Simulation summary

orthorhombic LiNbFe2P2 (Pmma, No. 51) was studied in r2SCAN, where its net magnetic moment equals 0.00 μB per formula unit.
Within PBE, orthorhombic Cr5FeAs3 (Imm2, No. 44) (remark: another spin order may be lower) is found to have a total magnetization per formula unit of 4.37 μB.
Within r²SCAN+rVV10, monoclinic KCu3Te2 (C2/m, No. 12) is found to have a magnetic moment of 0.00 μB per formula unit.
tetragonal AgCr2BiF8 (I422, No. 97) was studied in HSE06 (remark: another spin order may be lower), where its total spin moment equals 8.00 μB/formula unit.
trigonal AlAsO3 (aluminum arsenite) (P-31m, No. 162) was studied in r²SCAN+D4, where its net magnetic moment equals 0.00 μB/formula unit.
Within r2SCAN, orthorhombic Pt2FeAl (Pmmn, No. 59) is found to have a total spin moment per formula unit of 0.00 μB.
monoclinic NbTe2Se2 (C2/c, No. 15) was studied in r²SCAN+rVV10, where its total spin moment per formula unit equals 0.00 μB.
tetragonal LiBaN (P4_2/mmc, No. 131) was studied in r2SCAN, where its total spin moment equals 0.00 μB/formula unit.
Within r²SCANh, Ba2InPaO6 (I4/m) is found to have a total magnetic moment of 0.00 μB/formula unit.
rhombohedral Ti3Ni3O8 (R-3m, No. 166) was studied in PBEsol (remark: doubtful; another spin order may be lower), where its net moment per formula unit equals 4.00 μB.
cubic K4MgNi3F12 (Im-3m, No. 229) was studied in PBEsol (remark: not the ground state), where its total magnetic moment equals 6.0 μB per formula unit.
Within r2SCAN, tetragonal CsAgPb3 (I4mm, No. 107) is found to have a magnetic moment of 0.00 μB per formula unit.